When monoclinic Na₂Cr₂TaSe₆ (C2/m) is calculated with r2SCAN shifted to the HSE06 gap, the n∞ is 3.23, the high-frequency dielectric constant is 10.4, the 589 nm refractive index is 2.57, the long-wavelength Δn is 0.954, the birefringence Δn at 589 nm is 1.134 and the direct absorption onset at α = 1 μm⁻¹ is 0.85 eV.

We ran r2SCAN+rVV10 shifted to the HSE06 gap on orthorhombic KLiThTe₃ (Cmcm) and found that its n∞ is 2.57, its high-frequency dielectric constant is 6.60, its 589 nm refractive index is 2.92, its long-wavelength Δn is 0.214, its birefringence Δn at 589 nm is 0.376 and its direct absorption onset at α = 1 μm⁻¹ is 2.48 eV.